Computed values

[PBE+D4] Cs2O6BrCl [Cm, #8] (remark: doubtful: it includes the strain energy of another functional's geometry): energy of formation = -0.7 eV per atom